First-principles data

1. Nb8Cr (I4/mmm): DFT (PBEsol) unit cell volume 302.7 Å³, number of formula units Z 2
2. AgAu5Sn2 (Pm): DFT (PBE) unit cell volume 160.1 Å³, number of formula units Z 1
3. NbNiGe2Si2 (C2): r2SCAN meta-GGA unit cell volume 178.0 Å³, number of formula units Z 2
4. SrPb3 (Pm-3m): DFT-LDA unit cell volume (4 atoms) 116.7 Å³, volume per atom 29.17 Å³
5. SrCoSi2O6 (C2/c): PBE+U unit cell volume (Z = 4) 478.0 Å³
6. SnTe2 (Pa-3): DFT (PBEsol) unit cell volume (Z = 4) 417.4 Å³, volume per atom 34.78 Å³
7. HgZn2Te3 (P3m1): PET-OMat-S+D3(BJ) (machine-learned potential) unit cell volume (6 atoms) 182.5 Å³
8. CrAu7 (Fm-3m): r2SCAN meta-GGA unit cell volume 554.2 Å³, number of atoms in the cell 32